With r2SCAN, we obtain for RhIr4 (Immm) a unit cell volume of 140.9 Å³ and a number of formula units Z of 2.
Calculations on InB5Sb6 (P3m1) with PET-OMAD-S (machine-learned potential) yield a conventional cell volume (Z = 1) of 240.8 Å³.
With PET-OMAD-S (machine-learned potential), we obtain for BaMg2As2 (I4/mmm) a conventional cell volume (Z = 2) of 251.7 Å³ and a volume per atom of 25.17 Å³.
With HSEsol, we obtain for RhNbO4 (P-421m) a unit cell volume of 129.7 Å³, a number of formula units Z of 2 and a volume per atom of 10.81 Å³.
Calculations on ScCl3 (scandium trichloride) (P-31m) with r2SCAN yield a conventional cell volume (Z = 2) of 220.4 Å³.
Calculations on RbKMgGeO4 (I-4) with optPBE-vdW yield a volume of the conventional unit cell of 267.2 Å³ and a number of atoms in the cell of 16.
With PBEsol, we obtain for YZrIr2Al (F222) a volume of the conventional unit cell (20 atoms) of 389.4 Å³.
With r²SCAN+rVV10, we obtain for zinc-blende ZnPo a unit cell volume (8 atoms) of 248.6 Å³ and a volume per atom of 31.07 Å³.
Calculations on Ru2GaGe (P4/mmm) with r2SCAN yield a cell volume V (Z = 1) of 53.96 Å³.
Calculations on HgS (mercury(II) sulfide) (R3m) with revTPSS yield a conventional cell volume (hexagonal axes) of 478.9 Å³ and a number of formula units Z of 9.
Calculations on SrSiF6 (strontium silicofluoride) (R-3) with r2SCAN yield a cell volume V (hexagonal axes) of 329.0 Å³ and a number of formula units Z of 3.
With PBEsol, we obtain for ordered Hg0.2Cd0.8S0.2Se0.8 (Imm2) a cell volume V (20 atoms) of 550.9 Å³.
With PBEsol, we obtain for Ru3Ag2NiAl2 (P4/mmm) a unit cell volume (Z = 1) of 110.5 Å³.
With PET-MAD-S 1.6 (machine-learned potential), we obtain for Rb3KPo2 (P-4m2) a volume of the conventional unit cell of 318.9 Å³, a number of formula units Z of 1 and a volume per atom of 53.16 Å³.
Calculations on ZrTiMoIr (F-43m) with r2SCAN yield a cell volume V (16 atoms) of 263.5 Å³ and a volume per atom of 16.47 Å³.
Calculations on Ba2ZnMoO6 (Fm-3m) with LDA yield a volume of the conventional unit cell (Z = 4) of 511.2 Å³.